Computed values

LaAg₃In₂ in Cmmm, No. 65 by r2SCAN meta-GGA => E_f -0.3 eV per atom